{"formula": "HoAgSe₂", "sg": "P2₁2₁2₁", "xc": "r2SCAN", "distance to the next valence band [eV]": 0.26}
{"formula": "Co₂MoGa", "sg": "Fm3̄m", "xc": "r2SCAN", "mean Bader charge (Co) [e]": -0.32, "mean Bader charge (Mo) [e]": 0.50, "mean Bader charge (Ga) [e]": 0.14}